Simulation summary

| Crystal | System | Theory | Remark | Effective correlation energy U (charge +2) [eV] |
|---|---|---|---|---|
| glassy O-Zn-Sn (20 at.% Zn and 20 at.% Sn, balance O) | Cu_i, mean over sites | HSE06 | this method failed its lab check; a learned potential made the glass | 2.00 |